r2SCAN meta-GGA predicts that RbCuO2 (rubidium copper oxide) [No. 63] has a volume of the conventional unit cell of 310.7 Å³, a number of atoms in the cell of 16 and a volume per atom of 19.42 Å³.

r2SCAN meta-GGA gives Rb2CuFeS4 (rubidium copper iron sulfide) [No. 70] a cell volume (Z = 8) of 1660 Å³.

r²SCAN+D3(BJ) gives BCl5GeH3NSi [No. 11] a cell volume V of 475.6 Å³, a number of formula units Z of 2 and a volume per atom of 19.82 Å³.

PET-MAD-S 1.6 (machine-learned potential) gives NbMo [Cmmm] a unit cell volume (4 atoms) of 67.30 Å³ and a volume per atom of 16.82 Å³.

r2SCAN meta-GGA gives lithium vanadium disulfide [No. 12] a unit-cell volume of 252.2 Å³ and a number of formula units Z of 4.

HSE06 hybrid DFT predicts that Lu4O7S [No. 8] has a cell volume (24 atoms) of 323.9 Å³.

r²SCANh predicts that SbTeY [No. 62] has a conventional cell volume of 340.9 Å³ and a number of atoms in the cell of 12.

r²SCAN+U gives ErNiNpO6 [P-31c] a volume of the unit cell (18 atoms) of 231.5 Å³.

MEAM (force field) predicts that intermetallic FeCo7 [No. 225] has a conventional cell volume (Z = 4) of 358.2 Å³.

GGA-PBE predicts that intermetallic DyFe3Al2 [No. 191] has a cell volume of 278.3 Å³, a number of atoms in the cell of 18 and a volume per atom of 15.46 Å³.

PET-OMat-S (machine-learned potential) predicts that GeO4Ti [No. 119] has a unit cell volume (12 atoms) of 137.1 Å³ and a volume per atom of 11.42 Å³.

EAM (force field) predicts that intermetallic Co3Ni7 [No. 12] has a conventional cell volume (20 atoms) of 219.5 Å³.

r²SCAN+U gives CoF8GeLi [No. 2] a unit cell volume (11 atoms) of 130.7 Å³.

DFT-LDA predicts that Pt2S2Se6SnTi [No. 8] has a volume of the conventional unit cell of 499.8 Å³, a number of atoms in the cell of 24 and a volume per atom of 20.83 Å³.

MACE-MPA-0 (machine-learned potential) predicts that intermetallic SrCa3AgPd3 [No. 25] has a unit-cell volume (8 atoms) of 190.4 Å³.

r2SCAN meta-GGA predicts that TcNi6Ga [P4/mmm] has a unit cell volume (8 atoms) of 89.92 Å³.

GGA-PBE predicts that GdScS3 (gadolinium scandium sulfide) [No. 62] has a unit cell volume (Z = 4) of 434.2 Å³.

r2SCAN meta-GGA gives CdCuVO4 (cadmium copper vanadium oxide) [No. 8] a unit cell volume (Z = 2) of 160.5 Å³.

DFT-LDA gives B2 HfRh a volume of the conventional unit cell (Z = 1) of 32.82 Å³ and a volume per atom of 16.41 Å³.

r2SCAN meta-GGA predicts that Ti3Pd3GeSi2 [P-62m] has a cell volume V of 135.7 Å³, a number of formula units Z of 1 and a volume per atom of 15.08 Å³.

r2SCAN meta-GGA predicts that Cd2MgSTe2 [No. 156] has a unit cell volume (Z = 1) of 185.9 Å³.

GGA-PBEsol gives β-cobalt a cell volume V (4 atoms) of 41.60 Å³.

revPBE gives ZrWO5 (zirconium tungsten oxide) [No. 107] a unit cell volume of 282.3 Å³, a number of formula units Z of 2 and a volume per atom of 20.16 Å³.

r2SCAN meta-GGA gives Cu2GeNb2Si [No. 99] a volume of the conventional unit cell of 85.98 Å³ and a number of formula units Z of 1.